Calculated properties

| crystal | symmetry | system | functional | result |
|---|---|---|---|---|
| TiVAl | P63/mmc | - | r2SCAN meta-GGA | energy above hull 46 meV/atom; cohesive energy 4.61 eV/atom; states at Fermi level 0.39 per eV per atom; unenhanced Sommerfeld coefficient 2.76 mJ/(mol K²); density 4.47 g/cm³ |
| RuPt5 | P4/mmm | (1 1 0) surface plane, d_slab = 3.9 Å | PBEsol+DMFT | electronic heat capacity coefficient γ 21.168 mJ/(mol K²) |
| BaSr3S4 | P4/mmm | - | r2SCAN+rVV10 | vibrational entropy (50 K) 29.6 J/(mol K); vibrational entropy (100 K) 98.4 J/(mol K); vibrational entropy (200 K) 208.8 J/(mol K); vibrational entropy (298 K) 282.4 J/(mol K); vibrational entropy (600 K) 418.4 J/(mol K); vibrational entropy (1000 K) 519.2 J/(mol K) |
| Dy2Cu(SO4)2(TeO3)2 | P-1 | - | r2SCAN meta-GGA | isochoric heat capacity (50 K) 76 J/(mol K); isochoric heat capacity (100 K) 178 J/(mol K); isochoric heat capacity (200 K) 298 J/(mol K); isochoric heat capacity (298 K) 370 J/(mol K); isochoric heat capacity (600 K) 466 J/(mol K); isochoric heat capacity (1000 K) 500 J/(mol K) |
| YMoO3 | Pnma | - | r2SCAN+U, quasi-harmonic to first order, at constant pressure, with the electrons' part, if any | heat capacity at constant pressure at 300 K by r2SCAN+U 100.0 J/(mol K) |
| Zr31InGa16 | Fmm2 | - | r2SCAN, harmonic | ratio of the lowest phonon gap's upper edge to its lower (1 if there is no gap) by r2SCAN 1; zero-point energy by r2SCAN 27.9 meV per atom; vibrational entropy at 298 K by r2SCAN 1675 J/(mol K) |
| InW3Te3 | P63/m | - | r2SCAN+rVV10 | energy above hull 106 meV/atom; cohesive energy 5.13 eV/atom; states at Fermi level 0.06 per eV per atom; unenhanced Sommerfeld coefficient 1.05 mJ/(mol K²); density 9.70 g/cm³; formation energy with spin-orbit coupling -0.056 eV/atom |
| Sr2ZnAl | P21/m | - | r2SCAN meta-GGA | energy above hull 25 meV/atom; cohesive energy 2.37 eV/atom; states at Fermi level 0.54 per eV per atom; unenhanced Sommerfeld coefficient 5.08 mJ/(mol K²); density 3.43 g/cm³ |
| MgNi4O8 | R-3m | - | harmonic phonons (r2SCAN+U, with PBEsol+U's Born charges) | vibrational entropy at 298 K by r2SCAN+U 172 J/(mol K); harmonic heat capacity at 298 K by r2SCAN+U 221 J/(mol K); lowest phonon among the waves that double the cell (negative if imaginary) by r2SCAN+U 67 cm⁻¹; ratio of the lowest phonon gap's upper edge to its lower (1 if there is no gap) by r2SCAN+U 1; highest phonon at Γ without the LO shift by r2SCAN+U 661 cm⁻¹; most imaginary phonon (negative, or 0 if there is none) by r2SCAN+U 0 cm⁻¹ |
| Ca2BiAlO6 | P21/c | - | r2SCAN meta-GGA | isochoric heat capacity (50 K) 22 J/(mol K); isochoric heat capacity (100 K) 75 J/(mol K); isochoric heat capacity (200 K) 155 J/(mol K); isochoric heat capacity (298 K) 195 J/(mol K); isochoric heat capacity (600 K) 233 J/(mol K); isochoric heat capacity (1000 K) 243 J/(mol K) |
| Th5SbTe4 | P4/mmm | element: Te | PBEsol, harmonic, at constant volume | harmonic heat capacity at 298 K by PBEsol 244 J/(mol K) |
| Zr4ZnInC2 | P-6m2 | - | r2SCAN meta-GGA | energy above hull 67 meV/atom; cohesive energy 5.93 eV/atom; states at Fermi level 0.65 per eV per atom; unenhanced Sommerfeld coefficient 12.24 mJ/(mol K²); density 6.66 g/cm³ |
| LaCoSi2 | Cmcm | - | PBEsol+DMFT | electronic heat capacity coefficient γ 15.868 mJ/(mol K²) |
| CsPt2Se3 | R-3m | - | r2SCAN+rVV10 | isochoric heat capacity (50 K) 59.4 J/(mol K); isochoric heat capacity (100 K) 105.0 J/(mol K); isochoric heat capacity (200 K) 135.0 J/(mol K); isochoric heat capacity (298 K) 142.8 J/(mol K); isochoric heat capacity (600 K) 148.2 J/(mol K); isochoric heat capacity (1000 K) 148.8 J/(mol K) |
| Zr2MnB4 | Immm | - | PBEsol+DMFT | electronic heat capacity coefficient γ 46.060 mJ/(mol K²) |
| C15 ZrMo2 | Fd-3m | - | r2SCAN meta-GGA | isochoric heat capacity (50 K) 15.6 J/(mol K); isochoric heat capacity (100 K) 45.0 J/(mol K); isochoric heat capacity (200 K) 65.1 J/(mol K); isochoric heat capacity (298 K) 70.2 J/(mol K); isochoric heat capacity (600 K) 73.5 J/(mol K); isochoric heat capacity (1000 K) 74.4 J/(mol K) |